At the r2SCAN+rVV10 level, rocksalt yttrium monotelluride (Fm-3m) shows a unit cell volume (Z = 4) of 232.0 Å³. At the PET-MAD-S 1.6 (machine-learned potential) level, In₄PAs₃ (Pmn2₁) shows a unit cell volume of 443.3 Å³ and a number of formula units Z of 2. According to r2SCAN, LiRhBi2 (P-3m1) has a unit cell volume (Z = 1) of 90.64 Å³. At the r2SCAN level, Y2WO6 (P321) shows a unit cell volume (27 atoms) of 359.9 Å³. According to PBEsol, zincblende mercury telluride has a unit cell volume of 275.5 Å³, a number of atoms in the cell of 8 and a volume per atom of 34.44 Å³. At the PET-OMat-S (machine-learned potential) level, CdAl₄Sb₄S (R3m) shows a unit cell volume (hexagonal axes, 30 atoms) of 883.3 Å³. According to PBEsol, Ge6Sn3SiC6 (Pm) has a unit cell volume of 248.7 Å³ and a number of formula units Z of 1. At the PET-OMAD-S+D3(BJ) (machine-learned potential) level, In₄Se₃S (P3m1) shows a unit cell volume of 214.2 Å³, a number of formula units Z of 1 and a volume per atom of 26.77 Å³. At the rSCAN level, InTe (Fm-3m) shows a unit cell volume of 241.6 Å³ and a number of formula units Z of 4. According to r2SCAN+rVV10, CrThRuO₆ (chromium thorium ruthenium oxide) (P-31c) has a unit cell volume of 224.1 Å³ and a number of atoms in the cell of 18. At the HISS level, Pt2Al3 (R-3m) shows a unit cell volume (hexagonal axes) of 225.2 Å³ and a number of formula units Z of 3. According to r2SCAN, intermetallic ScZr₅ (P-62m) has a unit cell volume (6 atoms) of 141.3 Å³.